{"formula": "cubic Hf₄Ag₃AuCu₁₆", "sg": "P4̄3m", "case": "external pressure of 1.5 GPa", "xc": "r²SCAN", "lattice constant a [Å]": 6.876, "density [g/cm³]": 11.50, "mean distance to the nearest neighbour [Å]": 2.564, "shortest distance from Cu to its first shell of neighbours [Å]": 2.423, "longest distance from Cu to its first shell of neighbours [Å]": 2.447, "change in volume [%]": -0.883}
{"formula": "rhombohedral K₂Pb(CO₃)₂", "sg": "R3̄m", "xc": "r2SCAN+SOC", "valence spin splitting [meV]": 0.00, "valence spin splitting coefficient α [eV Å]": 0.00, "conduction spin splitting [meV]": 0.00, "conduction spin splitting coefficient α [eV Å]": 0.00}
{"formula": "P42/mnm MgF2(110) on Imma Ca3GeO(011), fit 4", "xc": "r2SCAN+rVV10", "work of separation [J/m²]": 1.17, "shortest distance across [Å]": 1.94, "interface dipole [eV]": 0.728}
{"formula": "Ge/AlGaAs (75% Al) interface, pseudomorphic on GaAs₀.₅P₀.₅(110)", "xc": "HSE06+SOC", "hole barrier from the first layer into the second [eV]": 1.109, "computed first layer's gap [eV]": 0.556, "computed second layer's gap [eV]": 1.666}
{"formula": "orthorhombic Mg₃Au₂Cu", "sg": "Cmmm", "xc": "HSE", "lowest optical phonon at the zone centre (negative if imaginary) [cm⁻¹]": 41.52}
{"formula": "tetragonal AcPtAl₂Ge", "sg": "I4mm", "xc": "r²SCAN", "interband ε2 (3 eV)": 15, "interband ε2 (5 eV)": 9.2}
{"formula": "orthorhombic YMgInAl", "sg": "Pmmm", "xc": "r²SCAN", "mean Bader basin volume (Y) [Å³]": 17.5, "mean Bader basin volume (Mg) [Å³]": 8.1, "mean Bader basin volume (In) [Å³]": 34.1, "mean Bader basin volume (Al) [Å³]": 29.7}
{"formula": "tetragonal MgHf₃Ru₄", "sg": "P4/mmm", "xc": "r²SCAN", "elastic constant (C11) [GPa]": 359, "elastic constant (C12) [GPa]": 106, "elastic constant (C13) [GPa]": 93.0, "elastic constant (C33) [GPa]": 308, "elastic constant (C44) [GPa]": 73.3, "elastic constant (C66) [GPa]": 89.0}
{"formula": "Ta3In", "sg": "P4/mmm", "case": "+0.8% uniaxial strain along [001]", "xc": "r²SCAN", "density of states within about 0.2 eV of the Fermi level [states/eV per atom]": 0.522, "mean Fermi velocity [10⁵ m/s]": 4.036, "Drude plasma energy (mean over directions) [eV]": 3.912, "Drude plasma energy (in the basal plane) [eV]": 4.331, "Drude plasma energy (along c) [eV]": 2.896, "resistivity times mean free path, ρλ (mean over directions) [10⁻¹⁶ Ω m²]": 16.45}
{"formula": "trigonal Ti₂Ni₃Zn", "sg": "P3̄m1", "xc": "r²SCAN", "volume [Å³/atom]": 12.7}
{"formula": "orthorhombic Y₃CO", "sg": "Fddd", "xc": "PBEsol with the coupling to phonons", "Sommerfeld coefficient γ [mJ/(mol K²)]": 7.74}
{"formula": "tetragonal YBiOSe₂", "sg": "P4/nmm", "xc": "r2SCAN and r2SCAN+rVV10", "highest polar longitudinal frequency [cm-1]": 550}
{"formula": "monoclinic ZrO2", "sg": "P21/c", "case": "interstitial Fe", "xc": "r2SCAN with HSE06 band edges", "remark": "further charges may be stable", "transition level below conduction band (+4/+3) [eV]": 4.56, "transition level above valence band (+3/+2) [eV]": 2.17, "transition level below conduction band (+3/+2) [eV]": 3.04, "transition level above valence band (+2/+1) [eV]": 3.29, "transition level below conduction band (+2/+1) [eV]": 1.91}
{"formula": "orthorhombic K₂LiBi", "sg": "Cmcm", "xc": "HSE", "computed band gap [eV]": 0.86}
{"formula": "rhombohedral Ca₆In₅N", "sg": "R3̄c", "xc": "r²SCAN", "mean Bader basin volume (Ca) [Å³]": 16.2, "mean Bader basin volume (In) [Å³]": 42.3, "mean Bader basin volume (N) [Å³]": 22.8}
{"formula": "monoclinic Ca₃Au₄In₂", "sg": "C2/m", "xc": "r²SCAN", "wavelength (dip in reflectance) [nm]": 630, "reflectance (dip in reflectance) [%]": 54}
{"formula": "Sc2Fe3Si4", "sg": "P21/c", "xc": "r²SCAN", "electrons per atom (filled shells, Sc 3d)": 2.1, "band centre from the Fermi level (filled shells, Sc 3d) [eV]": -2.63, "electrons per atom (filled shells, Fe 3d)": 7.0, "band centre from the Fermi level (filled shells, Fe 3d) [eV]": -2.24, "electrons per atom (filled shells, Si 3p)": 3.0, "band centre from the Fermi level (filled shells, Si 3p) [eV]": -3.88}
{"formula": "monoclinic C₁₃H₉NO₂", "sg": "P2₁", "xc": "r2SCAN+rVV10", "nearest neighbours (H–N) [Å]": 1.01, "nearest neighbours (C–H) [Å]": 1.08, "nearest neighbours (C–O) [Å]": 1.24, "nearest neighbours (C–N) [Å]": 1.36, "nearest neighbours (C–C) [Å]": 1.37}
{"formula": "tetragonal AgAl₃As₂Se₂", "sg": "P4̄m2", "xc": "HSE", "computed least direct gap [eV]": 2.07}
{"formula": "tetragonal Ni₄MnFe₃", "sg": "I4/mmm", "xc": "HSE", "remark": "doubtful: it includes the strain energy of another functional's geometry", "energy of mixing from NiFe and NiMn in the P4/mmm structure [meV/atom]": 117.6}
{"formula": "chromite (FeCr₂O₄)", "measured": "shear modulus 104.9 GPa (chromite, spinel, single crystal, 298 K), C11 322.5 GPa (chromite, single crystal, 298 K), C12 144 GPa (chromite, spinel, single crystal, 298 K)", "xc": "HSEsol", "isotropic shear modulus [GPa]": 68.2, "isotropic Young's modulus [GPa]": 184, "isotropic Poisson's ratio": 0.353, "elastic constant C11 [GPa]": 270, "elastic constant C12 [GPa]": 179, "elastic constant C13 [GPa]": 179}
{"formula": "tetragonal Ca₇Ni₄Sn₁₃", "sg": "P4/m", "xc": "r²SCAN", "states at the Fermi level [per eV per atom]": 0.42}
{"formula": "rhombohedral CsPbAs", "sg": "R3m", "xc": "r2SCAN+rVV10", "energy above hull [meV/atom]": 17, "cohesive energy [eV/atom]": 2.79, "density [g/cm³]": 6.22, "formation energy with spin-orbit coupling [eV/atom]": -0.463}
{"formula": "PbCuVO4(OH)", "sg": "Pnma", "xc": "r2SCAN and HSE06", "remark": "has imaginary modes", "electronic permittivity": 4.46, "refractive index": 2.11, "birefringence": 0.104, "reflectance below the gap": 0.128, "electronic polarisability [Å³ per formula unit]": 13.8, "highest polar longitudinal frequency [cm-1]": 3341}
{"formula": "triclinic Li₄Fe₂WTeO₁₂", "sg": "P1", "xc": "r2SCAN+U", "distance to the next valence band of its spin [eV]": 0.06}
{"formula": "orthorhombic RbY₂AgS₄", "sg": "Cmcm", "xc": "r2SCAN+rVV10 shifted to the HSE06 gap", "refractive index at 589 nm (along a)": 2.50, "refractive index at 589 nm (along b)": 2.42, "refractive index at 589 nm (along c)": 2.52}
{"formula": "monoclinic LaBi₃Se₆", "sg": "P2₁/m", "case": "Sn-on-Bi substitution (Sn_Bi), Wyckoff position 2e at (0.6, 0.25, 0.15)", "xc": "r2SCAN+rVV10 with HSE06 band edges", "emission width at 300 K (electron capture at charge 0) [eV]": 0.27}
{"formula": "triclinic Y₁₅Bi₁₆NiO₄₈", "sg": "P1", "xc": "r²SCAN", "density [g/cm³]": 7.13, "cohesive energy [eV/atom]": 5.43}
{"formula": "monoclinic C₁₅H₁₂Br₂O", "sg": "Cc", "xc": "r2SCAN+rVV10", "bulk modulus [GPa]": 11}
{"formula": "(112̄2) trigonal PbCdUO₆ surface", "sg": "P312", "xc": "r²SCAN", "surface energy [J/m2]": 0.77}
{"formula": "monoclinic ordered W₀.₅Mo₀.₅Rh₂", "sg": "C2/m", "xc": "r²SCAN", "colour CIELAB (L*)": 84, "colour CIELAB (a*)": 3, "colour CIELAB (b*)": -4, "colour CIELAB (C*)": 5}
{"formula": "orthorhombic FePt (iron platinum)", "sg": "Pmma", "measured": "FePt (CuAuI type, P4/mmm): ordered moment 2.8 μB (for Fe, 300 K, atomically ordered)", "xc": "r²SCAN", "site moments (Fe) [μB]": 3.33, "site moments (Pt) [μB]": 0.43}